Mg3Sc4Rh (space group P4/mmm, #123) was studied in PET-OMat-S (machine-learned potential), where its conventional cell volume (Z = 1) equals 175.4 Å³. Within PET-OMat-S (machine-learned potential), InGa3As2Sb2 (space group Pmm2) is found to have a volume of the conventional unit cell of 226.7 Å³ and a number of formula units Z of 1. Within r2SCAN meta-GGA, TiCr3Ga2C2 (space group P3m1, #156) is found to have a volume of the unit cell of 98.48 Å³ and a number of formula units Z of 1. Cd3HgSe2Te2 (space group Amm2, #38) was studied in GGA-PBEsol, where its cell volume (16 atoms) equals 500.9 Å³. Pd2Pt4Ge3 (space group Amm2, #38) was studied in DFT-LDA, where its conventional cell volume equals 265.2 Å³ and its number of atoms in the cell equals 18. HfTiMoCu (space group P4mm) was studied in TM, where its unit-cell volume (4 atoms) equals 64.43 Å³ and its volume per atom equals 16.11 Å³. Within r2SCAN meta-GGA, MgCdZn2S4 (space group I-4, #82) is found to have a conventional cell volume (16 atoms) of 346.7 Å³. Within r2SCAN meta-GGA, Nb3Zn3N (space group Fd-3m) is found to have a volume of the unit cell (Z = 16) of 1569 Å³. Li4ZnGa2 (space group R-3m) was studied in r2SCAN meta-GGA, where its conventional cell volume (hexagonal axes, Z = 3) equals 308.3 Å³. Within PET-OMat-S (machine-learned potential), HfZrZnGa (space group F222) is found to have a unit-cell volume of 295.2 Å³ and a number of atoms in the cell of 16. Mo4Al3 (space group Fmmm, #69) was studied in HISS, where its cell volume V (Z = 4) equals 418.8 Å³. BSe (space group P63/mmc, #194) was studied in r2SCAN meta-GGA, where its volume of the unit cell (Z = 4) equals 137.0 Å³ and its volume per atom equals 17.12 Å³.